{"formula": "orthorhombic CaGe2O5", "sg": "Pbam, no. 55", "case": "holes", "xc": "r²SCAN + spin-orbit coupling", "remark": "The holes are so heavy that they may hop rather than move in bands, which the calculation assumes", "S at carrier concentration 1e+18 cm⁻³ and T = 600 K [μV K⁻¹]": 858, "S at carrier concentration 1e+19 cm⁻³ and T = 600 K [μV K⁻¹]": 660, "S at carrier concentration 1e+20 cm⁻³ and T = 600 K [μV K⁻¹]": 462, "S at carrier concentration 1e+21 cm⁻³ and T = 600 K [μV K⁻¹]": 264}
{"formula": "shortite C3Ca2Na2O9", "case": "holes", "xc": "r²SCAN + spin-orbit coupling", "S at carrier concentration 1e+18 cm⁻³ and T = 600 K [μV K⁻¹]": 734, "S at carrier concentration 1e+19 cm⁻³ and T = 600 K [μV K⁻¹]": 536, "S at carrier concentration 1e+20 cm⁻³ and T = 600 K [μV K⁻¹]": 339, "S at carrier concentration 1e+21 cm⁻³ and T = 600 K [μV K⁻¹]": 150}